First-principles data

crystal, symmetry, theory, result
rock-salt TiN, Fm-3m, DFT-r2SCAN, cell volume V (Z = 4) 75.84 Å³
PdCu6Au, P-6m2, DFT-r2SCAN, cell volume V (Z = 1) 101.6 Å³
Bi3Ru3O11, Pn-3, DFT-r2SCAN, cell volume V 807.2 Å³; number of formula units Z 4; volume per atom 11.87 Å³
LaHgBi2, P4/nmm, DFT-r2SCAN, cell volume V 239.1 Å³; number of formula units Z 2
LaHfSbO6, P312, DFT-HSE06, cell volume V (Z = 1) 129.4 Å³; volume per atom 14.38 Å³
rutile CoF2, -, r2SCAN+U, cell volume V (Z = 2) 70.14 Å³; volume per atom 11.69 Å³
KAuGe2, P4/mmm, optPBE-vdW, cell volume V (Z = 1) 175.8 Å³
CaVI4, P2/m, r2SCAN+D3(BJ), cell volume V (Z = 1) 217.0 Å³